DFT results

crystal & space group & system & functional & remark & result \\
\hline
ordered Mg$_{0.5}$Cd$_{0.5}$Te$_{0.5}$Se$_{0.5}$ & R3m & - & HSE & - & computed minimum direct band gap 1.83 eV; computed band gap including spin-orbit coupling 1.53 eV; computed smallest direct gap including spin–orbit coupling (SOC) 1.53 eV \\
LiSiB$_6$ & Cmce & - & r²SCAN & - & square root of the per-axis mean-square displacement (MSD) of Li at 298 K 0.137 Å; square root of the per-axis mean-square displacement (MSD) of Si at 298 K 0.053 Å; square root of the per-axis mean-square displacement (MSD) of B at 298 K 0.060 Å \\
Ni$_9$Mn$_2$Sb & P4/mmm & - & r²SCAN & - & local magnetic moment on Mn 3.57 μ_B \\
ordered CdTe$_{0.75}$S$_{0.25}$ & Pmn2$_1$ & interstitial hydrogen atom & r2SCAN+rVV10 with HSE06 band edges & - & (+/-) charge transition level above the VBM 1.28 eV; (+/-) charge transition level below the CBM 0.36 eV \\
HgCu$_2$SiS$_4$ & I$\bar{4}$2m & holes & r2SCAN + spin-orbit coupling & The undoped crystal's own electrons and holes change the coefficient by 10 μV/K or more up to 10¹⁸ per cm³ at 600 K and up to 10¹⁹ at 900 K, and the second set's often at heavier doping and lower temperature too. Those values, of which some even have their sign reversed, hang on the gap, and on giving electrons and holes the same relaxation time. r2SCAN usually makes a gap too narrow. HSE06 gives these bands a gap of 1.56 eV & Seebeck coefficient (1e+18 cm⁻³ doping, 900 K) -162 μV/K; Seebeck coefficient (1e+19 cm⁻³ doping, 900 K) 478 μV/K; Seebeck coefficient (1e+20 cm⁻³ doping, 900 K) 416 μV/K; Seebeck coefficient (1e+21 cm⁻³ doping, 900 K) 226 μV/K \\
Zr$_9$C$_2$N$_4$ & P$\bar{3}$c1 & - & r²SCAN & - & formation energy from the elements -1.29 eV/atom \\
OsTl$_2$O$_2$F$_4$ & C2/m & - & r²SCAN & - & E above hull 18 meV per atom; cohesive energy E$_c$ 4.10 eV/atom; ρ$_{calc}$ 7.99 g/cm3; formation energy per atom including spin-orbit coupling -1.678 eV/atom \\
PdZrHf$_2$ & P4/mmm & - & r²SCAN & - & formation energy from the elements -0.34 eV/atom \\